Computed values

Crystal, Symmetry, Method, Remark, Magnetic moment [μB/formula unit]
BaRuIrO6, P312, PBEsol, other calculations of this phase find no net moment, 1.01
double perovskite La2MgGeO6, -, HSE06, -, 0.00